First-principles data

Within r2SCAN, PdBi<sub>2</sub>Ag<sub>2</sub>O<sub>6</sub> (C2/m) is found to have a volume of 17.4 Å³ per atom.
Ca2IrNi3P4 (P-4m2) was studied in PET-OMat-S (machine-learned potential), where its volume equals 14.9 Å³ per atom.
SnCl<sub>3</sub> (C2/m) (pressurized to 8 GPa) was studied in r2SCAN+D3(BJ) (remark: doubtful: the cells may differ in a second way, such as a distortion that only some of them made, so their differences needn't come from the stated change), where its volume equals 22.4 Å³ per atom.
Within PBEsol, Y<sub>5</sub>P (R-3m) is found to have a volume of 29.3 Å³ per atom.